Formula & Space group & Method & Remark & Energy of mixing from Cr3B4 and W3B4 in the Immm structure [meV/atom] \\
\hline
CrW5B8 & C2 & BEEF-vdW & doubtful: it includes the strain energy of another functional's geometry & -0.951 \\